{"compound": "Ba2CaO6Ru", "space_group": "No. 225", "method": "HSEsol", "remark": "not the ground state", "volume of the conventional unit cell [Å³]": 559.4, "number of atoms in the cell": 40}
{"compound": "GeLiPb", "space_group": "No. 194", "method": "PBEsol", "volume of the conventional unit cell [Å³]": 132.2, "number of formula units Z": 2}
{"compound": "Ag2In8Rh7", "space_group": "No. 139", "method": "PBEsol", "volume of the conventional unit cell [Å³]": 563.7, "number of formula units Z": 2, "volume per atom [Å³]": 16.58}
{"compound": "BrCl16I2LiRb4Sn8Te", "space_group": "No. 1", "method": "HSEsol", "volume of the conventional unit cell (33 atoms) [Å³]": 1062}
{"compound": "CS2Ta3", "space_group": "No. 38", "method": "MACE-MPA-0 (machine-learned potential)", "remark": "doubtful: it relaxed to a cell whose proportions differ from the given one's by over 8%", "volume of the conventional unit cell (Z = 4) [Å³]": 369.5}
{"compound": "Cu4Ga2NiPt5", "space_group": "No. 12", "method": "r2SCAN", "volume of the conventional unit cell (Z = 2) [Å³]": 321.6}
{"compound": "IrSc3Si3", "space_group": "No. 12", "method": "r2SCAN", "volume of the conventional unit cell [Å³]": 486.6, "number of atoms in the cell": 28}
{"compound": "AlC2Ti3VZn", "space_group": "No. 8", "method": "PBEsol", "volume of the conventional unit cell [Å³]": 415.7, "number of formula units Z": 4}
{"compound": "Cs6OTe2", "space_group": "No. 164", "method": "r2SCAN", "volume of the conventional unit cell [Å³]": 387.6, "number of formula units Z": 1}
{"compound": "FeMg3O4", "space_group": "No. 221", "method": "r2SCAN", "volume of the conventional unit cell [Å³]": 76.08, "number of formula units Z": 1}
{"compound": "C15 V2Zr", "space_group": "No. 227", "method": "r2SCAN", "volume of the conventional unit cell [Å³]": 394.3, "number of formula units Z": 8}
{"compound": "ullmannite (NiSSb)", "method": "r2SCAN+rVV10", "volume of the conventional unit cell (12 atoms) [Å³]": 206.3, "volume per atom [Å³]": 17.19}
{"compound": "C2LaRu", "space_group": "No. 63", "method": "PET-OMAD-S (machine-learned potential)", "volume of the conventional unit cell [Å³]": 229.6, "number of formula units Z": 4}
{"compound": "MgSn8", "space_group": "No. 139", "method": "HSE06", "volume of the conventional unit cell [Å³]": 474.8, "number of atoms in the cell": 18}
{"compound": "Ge3Si", "space_group": "No. 186", "method": "GFN1-xTB (tight binding)", "volume of the conventional unit cell [Å³]": 189.7, "number of formula units Z": 2}
{"compound": "rhombohedral BaTiO3", "space_group": "R3m", "method": "PBE", "volume of the conventional unit cell (hexagonal axes, Z = 3) [Å³]": 202.0}
{"compound": "NiO6ScTi2", "space_group": "No. 146", "method": "SevenNet-0 (machine-learned potential)", "volume of the conventional unit cell (hexagonal axes) [Å³]": 324.1, "number of formula units Z": 3}
{"compound": "Al2SSeTe", "space_group": "No. 9", "method": "SevenNet-l3i5 (machine-learned potential)", "volume of the conventional unit cell [Å³]": 566.8, "number of formula units Z": 4}
{"compound": "AlCuO2", "space_group": "No. 63", "method": "SevenNet-l3i5 (machine-learned potential)", "volume of the conventional unit cell [Å³]": 163.6, "number of atoms in the cell": 16}
{"compound": "alpha-MgCl2", "space_group": "R-3m", "method": "r2SCAN+D3(BJ)", "volume of the conventional unit cell (hexagonal axes, 9 atoms) [Å³]": 198.8}
{"compound": "NbPRu", "space_group": "No. 216", "method": "LDA", "volume of the conventional unit cell [Å³]": 189.5, "number of atoms in the cell": 12}
{"compound": "TiTaV2Ge2", "space_group": "P4mm", "method": "r2SCAN", "volume of the conventional unit cell [Å³]": 90.27, "number of atoms in the cell": 6}
{"compound": "InSbSeTe2", "space_group": "R3m", "method": "LDA", "volume of the conventional unit cell (hexagonal axes) [Å³]": 429.5, "number of atoms in the cell": 15}
{"compound": "Mg2NiAg3", "space_group": "R-3m", "method": "PBEsol", "volume of the conventional unit cell (hexagonal axes, Z = 3) [Å³]": 310.0}